Calculated properties

At the r²SCAN + spin-orbit coupling level, Rb2NiAs2 (Cmcm) shows a SOC-corrected r2SCAN band gap of 0.47 eV. According to r²SCAN + spin-orbit coupling, BeO2H2 (P41212) has a SOC-corrected r2SCAN band gap of 6.21 eV. At the r²SCAN + spin-orbit coupling level, C26H42N4 (P-1) shows a SOC-corrected r2SCAN band gap of 3.04 eV. According to r²SCAN + spin-orbit coupling, NH4CsF2 (Pnma) has a SOC-corrected r2SCAN band gap of 6.45 eV. At the r²SCAN + spin-orbit coupling level, RbIO4 (I41/a) shows a SOC-corrected r2SCAN band gap of 3.27 eV. At the r²SCAN + spin-orbit coupling level, C22H24S2 (P-1) shows a SOC-corrected r2SCAN band gap of 2.81 eV. According to r²SCAN + spin-orbit coupling, Zn4BeS5 (I-4m2) has a SOC-corrected r2SCAN band gap of 3.08 eV. According to r²SCAN + spin-orbit coupling, FrLiI2 (francium lithium iodide) (P4/nmm) has a SOC-corrected r2SCAN band gap of 4.05 eV. At the r²SCAN + spin-orbit coupling level, Y2WO6 (yttrium tungsten oxide) (P42/mnm) shows a SOC-corrected r2SCAN band gap of 3.03 eV. At the r²SCAN + spin-orbit coupling level, TiNF (Pmmn) shows a SOC-corrected r2SCAN band gap of 0.93 eV. According to r²SCAN + spin-orbit coupling, NbRuCuSn intermetallic (F-43m) has a SOC-corrected r2SCAN band gap of 0.20 eV. According to r²SCAN + spin-orbit coupling, RbTlTiO3 (Cmcm) has a SOC-corrected r2SCAN band gap of 3.22 eV. According to r²SCAN + spin-orbit coupling, LiSbO2 (P21/c) has a SOC-corrected r2SCAN band gap of 3.49 eV. At the r²SCAN + spin-orbit coupling level, KNa2CuBr4 (potassium sodium copper bromide) (Cmcm) shows a SOC-corrected r2SCAN band gap of 2.69 eV. At the r²SCAN + spin-orbit coupling level, C4SBr4 (Pc) shows a SOC-corrected r2SCAN band gap of 3.03 eV. According to r²SCAN + spin-orbit coupling, Co(SH)S (P21/m) has a SOC-corrected r2SCAN band gap of 1.07 eV. According to r²SCAN + spin-orbit coupling, SnIn2Br2Cl2 (C2/m) has a SOC-corrected r2SCAN band gap of 1.70 eV. According to r²SCAN + spin-orbit coupling, CaMg2FeH8 (P-3m1) has a SOC-corrected r2SCAN band gap of 2.46 eV.